Calculated properties

r²SCAN+DMFT at 600 K with a fixed double counting, paramagnetic gives tetragonal FeNi$_{2}$Cu (P4/mmm, tetragonal) (double counting: fixed, bands: r2scan, kelvin: 600) a gap in the paramagnetic DMFT spectral function of 0.0 eV, a max. long-lived local moment m$_{z}$ (DMFT, PM phase) of 2.53 μB and a largest equal-time local moment along one axis in DMFT of 2.74 μB. PBEsol+DMFT at 600 K, paramagnetic gives Rh3V2O10 (P42/mnm) (double counting: following, bands: pbesol, kelvin: 600) a gap in the paramagnetic DMFT spectral function of 0.0 eV, a max. long-lived local moment m$_{z}$ (DMFT, PM phase) of 0.26 μB and a largest equal-time local moment along one axis in DMFT of 1.38 μB. PBEsol+DMFT at 600 K with a fixed double counting, paramagnetic predicts that orthorhombic FePd$_{2}$ (Pnma, orthorhombic) (double counting: fixed, bands: pbesol, kelvin: 600) has a gap in the paramagnetic DMFT spectral function of 0.0 eV, a max. long-lived local moment m$_{z}$ (DMFT, PM phase) of 2.91 μB and a largest equal-time local moment along one axis in DMFT of 3.04 μB. r²SCAN+DMFT at 600 K with a fixed double counting, paramagnetic predicts that Co4GaGe3 (R3) has a gap in the paramagnetic DMFT spectral function of 0.0 eV, a largest equal-time local moment along one axis in DMFT of 1.38 μB and a max. long-lived local moment m$_{z}$ (DMFT, PM phase) of 0.26 μB.